r2SCAN run on hexagonal LaCoP (space group #194) finished: C_abs/V of a small sphere in water (400–700 nm) = 22 μm²/μm³, C_abs/V of a small sphere in water (700–1350 nm) = 7.1 μm²/μm³
r2SCAN run on orthorhombic MgZrTa (space group #67) finished: C_abs/V of a small sphere in water (400–700 nm) = 16 μm²/μm³, C_abs/V of a small sphere in water (700–1350 nm) = 4.1 μm²/μm³